Formula & Symmetry & Functional & Remark & Result \\
\hline
ScNi4Ge & Cccm & r²SCAN & - & unit cell volume 311.0 Å³; number of atoms in the cell 24 \\
YPtZnAl$_{2}$ & #107 & LDA & - & cell volume 176.6 Å³; number of atoms in the cell 10 \\
Rb2AgCu2F7 & I4/mmm & r2SCAN+U & - & volume of the unit cell (24 atoms) 356.6 Å³; volume per atom 14.86 Å³ \\
PdPtNi & #156 & PBEsol & - & cell volume (Z = 1) 40.62 Å³ \\
BaSr$_{2}$Nb$_{3}$O$_{9}$ & #164 & PBEsol & - & conventional cell volume (Z = 1) 197.3 Å³ \\
Au$_{2}$ClI & #156 & PBEsol & - & cell volume 115.5 Å³; number of formula units Z 1 \\
LiBi(BO$_{3}$)$_{2}$ & #148 & r²SCAN & - & cell volume (hexagonal axes, 30 atoms) 305.7 Å³ \\
Ir$_{2}$Co$_{4}$Pt & #5 & PBEsol & doubtful: it relaxed to a cell whose proportions differ from the given one's by over 8% & cell volume V 169.3 Å³; number of formula units Z 2 \\
Tm$_{11}$Os$_{4}$ & #225 & r2SCAN+rVV10 & - & volume of the conventional unit cell 2741 Å³; number of formula units Z 8 \\
BaZnF$_{4}$ & #36 & r2SCAN+rVV10 & - & cell volume V 347.5 Å³; number of atoms in the cell 24 \\
CuInSn & #166 & HSE03 & - & unit-cell volume (hexagonal axes, 18 atoms) 393.4 Å³ \\
hcp Y & #194 & revPBE & - & cell volume V (2 atoms) 67.64 Å³ \\
Sn2ZrS4Se2 & P3m1 & rVV10 & - & cell volume (9 atoms) 220.1 Å³ \\
NbMoAl$_{6}$ & #65 & PBEsol & - & unit cell volume (48 atoms) 731.8 Å³ \\
Ba2PoMnO6 & Fm-3m & r²SCAN & not the ground state & conventional cell volume (40 atoms) 565.2 Å³; volume per atom 14.13 Å³ \\
gamma-Nb4N3 & I4/mmm & r²SCAN & - & unit-cell volume (14 atoms) 166.5 Å³ \\
cubic TiS2 & Fd-3m & PBEsol & - & volume of the conventional unit cell (Z = 16) 888.1 Å³ \\
SbP & #4 & LDA & - & unit cell volume (4 atoms) 93.19 Å³ \\
PbCuOF & #129 & PBE & - & unit-cell volume 115.5 Å³; number of formula units Z 2 \\
ordered AlP$_{0.5}$As$_{0.5}$ & #6 & PBEsol & - & unit-cell volume (12 atoms) 259.3 Å³ \\
tetragonal Pt$_{2}$Si & - & PBEsol & - & conventional cell volume (Z = 2) 92.34 Å³; volume per atom 15.39 Å³ \\
Hf2SrBaO6 & #123 & SevenNet-0 (machine-learned potential) & - & cell volume 145.1 Å³; number of atoms in the cell 10 \\
Ta$_{2}$V$_{2}$CrRh & #8 & PBEsol & - & cell volume 344.8 Å³; number of formula units Z 4 \\
Sb2TeO8 & P21/c & HSE06 & - & volume of the conventional unit cell 251.9 Å³; number of atoms in the cell 22 \\